DFT results

r²SCAN+D3(BJ)-ATM gives ScGa3O6 (space group R-3, No. 148) an atomic volume of 10.4 A^3/atom.